Simulation summary

We ran r²SCAN+rVV10 on chrysoberyl (Al2BeO4) and found that its unit-cell volume is 226.5 Å³ and its number of atoms in the cell is 28.

When WTiNb2Ta2N6 (space group P-6, No. 174) is calculated with PET-OMat-S (machine-learned potential), the unit-cell volume (12 atoms) is 136.0 Å³.

When TaSSe (space group P3m1) is calculated with optB88-vdW, the unit-cell volume is 63.68 Å³, the number of formula units Z is 1 and the volume per atom is 21.23 Å³.

We ran r2SCAN on Co5Ge3 (space group C2/c, No. 15) and found that its unit-cell volume is 388.5 Å³ and its number of formula units Z is 4.

We ran r2SCAN on Al3SiCN3 (space group Pmn21, No. 31) and found that its unit-cell volume is 166.9 Å³ and its number of atoms in the cell is 16.

We ran vdW-DF-cx on LiO8 (space group F222, No. 22) and found that its unit-cell volume (Z = 4) is 358.4 Å³ and its volume per atom is 9.956 Å³.

When NiIrGe2 (space group P21/m, No. 11) is calculated with PET-OMat-S (machine-learned potential), the unit-cell volume is 120.3 Å³ and the number of formula units Z is 2.

When FeRh3AlGa (space group I4/mmm) is calculated with LDA, the unit-cell volume (Z = 4) is 308.3 Å³.